Simulation summary

HfN₂Zn [P3m1, No. 156] / HSE / unit cell volume: 48.41 Å³ / number of atoms in the cell: 4 / volume per atom: 12.10 Å³
MnO₃Sr₂ [C2/m, No. 12] / GGA-PBEsol / volume of the conventional unit cell: 170.7 Å³ / number of formula units Z: 2
Ti2Ag2N [P-3m1] / GGA-PBEsol / volume of the unit cell: 69.80 Å³ / number of atoms in the cell: 5
Al₃As₅GaIn [Cm, No. 8] / HSE / cell volume V: 478.6 Å³ / number of formula units Z: 2
NPtSr₂Zn [P4/mmm, No. 123] / PET-OMat-S (machine-learned potential) / unit cell volume (Z = 1): 115.3 Å³
SeTi [Pnma, No. 62] / GGA-PBEsol / volume of the unit cell (Z = 4): 134.8 Å³
RbAlSi [P-6m2] / WC / volume of the conventional unit cell: 89.22 Å³ / number of atoms in the cell: 3
InAlO3 [R-3c] / SevenNet-l3i5 (machine-learned potential) / unit-cell volume (hexagonal axes, Z = 6): 307.8 Å³